Crystal & Symmetry & Theory & Result \\
\hline
MnPS3 & R-3, #148 & r2SCAN+rVV10 & Mn 3d electron count per atom (filled states) 5.3; band center ε_3d − E_VBM of occupied Mn states -2.60 eV; P 3p electron count per atom (filled states) 2.9; S 3p electron count per atom (filled states) 4.6; band center ε_3p − E_VBM of occupied S states -3.08 eV \\
Ge14Si17P & Pm, #6 & r²SCAN & Ge 4s electron count per atom (filled states) 1.3; barycentre of the filled part of the Ge 4s band referenced to the Fermi energy -10.17 eV; Ge 4p electron count per atom (filled states) 2.8; barycentre of the filled part of the Ge 4p band referenced to the Fermi energy -4.53 eV; Si 3p electron count per atom (filled states) 2.7; barycentre of the filled part of the Si 3p band referenced to the Fermi energy -4.81 eV \\
MgTlSbI6 & P312, #149 & r2SCAN+rVV10 & I 5p electron count per atom (filled states) 5.4; band center ε_5p − E_VBM of occupied I states -1.74 eV \\
Na2Pd3S4 & Fddd & r²SCAN & Pd 4d electron count per atom (filled states) 8.9; band center ε_4d − E_VBM of occupied Pd states -2.94 eV; S 3p electron count per atom (filled states) 4.6; band center ε_3p − E_VBM of occupied S states -3.34 eV \\
calcium lanthanum germanide (CaLaGe3) & Cmcm, #63 & r²SCAN & La 5d electron count per atom (filled states) 2.1; barycentre of the filled part of the La 5d band referenced to the Fermi energy -2.35 eV; La 4f electron count per atom (filled states) 0.2; barycentre of the filled part of the La 4f band referenced to the Fermi energy -1.33 eV; Ge 4s electron count per atom (filled states) 1.4; barycentre of the filled part of the Ge 4s band referenced to the Fermi energy -8.62 eV \\
calcium cerium thorium phosphide (Ca3Ce2ThP6) & C2/m, #12 & r2SCAN+rVV10 & P 3p electron count per atom (filled states) 4.1; band center ε_3p − E_VBM of occupied P states -1.26 eV \\
AmCm3V4O16 & C222, #21 & r²SCAN & Am 6d electron count per atom (filled states) 1.1; band center ε_6d − E_VBM of occupied Am states -4.60 eV; Am 5f electron count per atom (filled states) 6.1; band center ε_5f − E_VBM of occupied Am states -0.58 eV; number of electrons in occupied 6d states per curium atom 1.1; centroid of the occupied Cm 6d PDOS (VBM set to zero) -4.54 eV \\
C13H13NOS & P21, #4 & r2SCAN+rVV10 & C 2p electron count per atom (filled states) 2.8; band center ε_2p − E_VBM of occupied C states -5.20 eV; H 1s electron count per atom (filled states) 0.7; band center ε_1s − E_VBM of occupied H states -6.07 eV; O 2p electron count per atom (filled states) 4.6; band center ε_2p − E_VBM of occupied O states -4.14 eV \\